DFT results

At the r2SCAN level, YSc₂RhIn₃Ge₂ (space group Amm2) shows a unscreened plasma energy of free electrons of 2.72 eV, a least unscreened plasma energy over polarisations of 2.63 eV, a lowest plasmon of 14.12 eV, a sunlight absorbed by an opaque piece of 50 %, a daylight through a 10 nm film of 20 % and a width of hyperbolic range of 0.00 eV.